{"formula": "YB6", "sg": "Pm-3m", "case": "at 2.5 GPa", "xc": "DFT-r2SCAN", "D(E) averaged from about 0.2 eV below to about 0.2 eV above EF [states/eV per atom]": 0.116}
{"formula": "TiWGe2Si2(110) surface", "sg": "F222", "case": "6.2 Å thick layer", "xc": "DFT-PBEsol", "D(E) averaged from about 0.2 eV below to about 0.2 eV above EF [states/eV per atom]": 0.576}
{"formula": "D03 LaMg3", "xc": "DFT-PBEsol", "D(E) averaged from about 0.2 eV below to about 0.2 eV above EF [states/eV per atom]": 0.521, "average vF [10⁵ m/s]": 5.389, "arithmetic mean of the Voigt and Reuss shear moduli [GPa]": 27.64, "aggregate Young's modulus Y (VRH) [GPa]": 67.32, "elastic constant C11 [GPa]": 62.48, "elastic constant C12 [GPa]": 28.38}
{"formula": "ZrTiW2N4", "sg": "I-4m2", "xc": "DFT-r2SCAN", "D(E) averaged from about 0.2 eV below to about 0.2 eV above EF [states/eV per atom]": 0.522}
{"formula": "A7 Sb", "case": "at p = 1 GPa", "xc": "WC", "remark": "doubtful", "D(E) averaged from about 0.2 eV below to about 0.2 eV above EF [states/eV per atom]": 0.100}
{"formula": "Heusler TiRu2Al", "sg": "Fm-3m", "xc": "DFT (LDA)", "D(E) averaged from about 0.2 eV below to about 0.2 eV above EF [states/eV per atom]": 0.863, "average vF [10⁵ m/s]": 3.451}
{"formula": "MgPbCSe", "sg": "R3m", "xc": "DFT-PBEsol", "D(E) averaged from about 0.2 eV below to about 0.2 eV above EF [states/eV per atom]": 0.261, "average vF [10⁵ m/s]": 2.695}
{"formula": "IrCu", "sg": "Pmmn", "xc": "DFT-PBEsol", "D(E) averaged from about 0.2 eV below to about 0.2 eV above EF [states/eV per atom]": 1.036, "average vF [10⁵ m/s]": 2.834, "arithmetic mean of the Voigt and Reuss shear moduli [GPa]": 94.58, "aggregate Young's modulus Y (VRH) [GPa]": 251.5, "ħω_p (directional average) [eV]": 5.244, "(ρλ)_avg over directions [10⁻¹⁶ Ω m²]": 7.574}